First-principles data

formula & space group & functional & result \\
\hline
rhombohedral TaAlCSi & R3m & PET-OMat-S (machine-learned potential) & cell volume V (hexagonal axes) 160.9 Å³; number of formula units Z 3; volume per atom 13.41 Å³ \\
TiZr5C3 & R3 & SevenNet-0 (machine-learned potential) & cell volume V (hexagonal axes, Z = 3) 456.5 Å³ \\
La2ZnTi3O10 & I-4m2 & MACE-MPA-0 (machine-learned potential) & cell volume V 404.1 Å³; number of atoms in the cell 32; volume per atom 12.63 Å³ \\
tetragonal Cu4Pd5Co & P4/mmm & r²SCAN & cell volume V (Z = 1) 132.7 Å³ \\
CdInBiTe & R3m & PBEsol & cell volume V (hexagonal axes) 434.0 Å³; number of atoms in the cell 12; volume per atom 36.17 Å³ \\
tetragonal SnPbCu2Te4 & I-4 & PBE+D3 & cell volume V 531.7 Å³; number of formula units Z 2 \\
tetragonal Cs3Cl3F4 & I4/mcm & r²SCAN & cell volume V 1068 Å³; number of atoms in the cell 40; volume per atom 26.71 Å³ \\
hexagonal Co3MgB2 & P6/mmm & PBE & cell volume V (Z = 1) 61.02 Å³; volume per atom 10.17 Å³ \\
tetragonal Ni2NCl & P-4m2 & LDA & cell volume V 47.84 Å³; number of atoms in the cell 4 \\
hexagonal BeZrB & P-6m2 & r²SCAN & cell volume V (Z = 1) 35.22 Å³; volume per atom 11.74 Å³ \\
orthorhombic WThB4 & Cmmm & r²SCAN & cell volume V 272.9 Å³; number of formula units Z 4 \\
B1 TiC & - & LDA & cell volume V 77.13 Å³; number of formula units Z 4 \\
tetragonal CdLiCsF4 & P4/mmm & PBE & cell volume V 146.8 Å³; number of atoms in the cell 7; volume per atom 20.98 Å³ \\
A15 AuTa3 & - & PBE & cell volume V 143.8 Å³; number of atoms in the cell 8 \\
wurtzite BP & - & SevenNet-0 (machine-learned potential) & cell volume V (4 atoms) 47.00 Å³ \\
rhombohedral Ni2Co2Fe & R-3m & SevenNet-l3i5 (machine-learned potential) & cell volume V (hexagonal axes, 15 atoms) 165.6 Å³; volume per atom 11.04 Å³ \\
hexagonal AgYSi & P63/mmc & PET-MAD-S 1.6 (machine-learned potential) & cell volume V 123.9 Å³; number of formula units Z 2 \\
trigonal AgLaRb2I6 & P-3m1 & HSE06 & cell volume V 460.1 Å³; number of atoms in the cell 10 \\
trigonal CGeSi4 & P3m1 & GFN1-xTB (tight binding) & cell volume V 112.2 Å³; number of formula units Z 1; volume per atom 18.69 Å³ \\
orthorhombic Nb5Ra5O17 & Immm & r²SCAN & cell volume V (54 atoms) 808.4 Å³ \\
Ti2OsPd2 & I4/mmm & r²SCAN & cell volume V (10 atoms) 149.5 Å³ \\
NaPbI3 & Pm-3m & PBE & cell volume V (Z = 1) 257.2 Å³; volume per atom 51.45 Å³ \\
bcc Mo & - & r²SCAN & cell volume V 31.29 Å³; number of atoms in the cell 2 \\
tetragonal SrCsBr2Cl & P4/mmm & r2SCAN+rVV10 & cell volume V (5 atoms) 196.8 Å³ \\